Computed values

| compound | symmetry | method | result |
|---|---|---|---|
| CaSTe4 | No. 63 | GGA-PBEsol | density of states within about 0.4 eV of the Fermi energy 0.313 states/eV per atom |
| CuNaH2S2 | No. 5 | r²SCAN | effective mass of electrons 0.63 m_0 |